Task: estimate the DFT (r2SCAN) result for zinc-blende BePo [F-43m].
Answer: conventional cell volume 202.3 Å³, number of atoms in the cell 8 and volume per atom 25.29 Å³

Task: estimate the PET-MAD-S 1.6 (machine-learned potential) result for GeSc2Se2Te2 [I-4m2].
Answer: volume of the unit cell (14 atoms) 367.0 Å³

Q: What does PET-OMat-S (machine-learned potential) give for orthorhombic Co2 Fe5 Ni1 [Cmm2, No. 35]?
A: The conventional cell volume is 182.3 Å³ and the number of formula units Z is 2.

Q: What does PET-OMat-S (machine-learned potential) give for hexagonal Ga3 Ru1 Zr2 [P6_3/mmc, No. 194]?
A: The cell volume is 203.5 Å³ and the number of formula units Z is 2.

Q: What does revPBE+D3(BJ) give for zinc-blende gallium bismide?
A: The unit-cell volume is 253.0 Å³, the number of formula units Z is 4 and the volume per atom is 31.63 Å³.

Q: What does DFT (r2SCAN) give for monoclinic In1 Na3 P2 [P2_1/c, No. 14]?
A: The unit cell volume (48 atoms) is 1053 Å³.

Task: estimate the DFT-LDA result for monoclinic Mo7 Ta1 [C2/m, No. 12].
Answer: volume of the conventional unit cell (16 atoms) 245.9 Å³

Task: estimate the EAM (force field) result for orthorhombic Au1 Cu3 [Pmmm, No. 47].
Answer: cell volume V (4 atoms) 51.34 Å³